Gallium-site indium (site 2 of 3) in Ga$_{2}$AlSb$_{3}$ (Pmm2, orthorhombic) (1 in 8) was studied in HSE06, where its substitution energy equals 0.1 eV. Within WC, tellurium-site bromine (6-fold site) in Nb$_{3}$Te$_{4}$ (P6$_{3}$/m, hexagonal) (1 in 16) (remark: doubtful: it includes the strain energy of another functional's geometry) is found to have a substitution energy of -0.1 eV. Within HSE06, beryllium-site gold in NaLiBe$_{2}$P$_{2}$ (P$\bar{3}$m1, trigonal) (1 in 8) (remark: doubtful: it includes the strain energy of another functional's geometry) is found to have a substitution energy of 1.6 eV. Within r2SCAN+SOC, Lu substituting for Sn in A15 Mo3Sn (Pm-3n) (1 in 8) is found to have a substitution energy of 1.1 eV. Within HSE06, aluminum-site zinc (site 1 of 2) in RuNiCu$_{2}$Al$_{4}$ (Amm2, orthorhombic) (1 in 16) (remark: doubtful: it includes the strain energy of another functional's geometry) is found to have a substitution energy of 0.6 eV.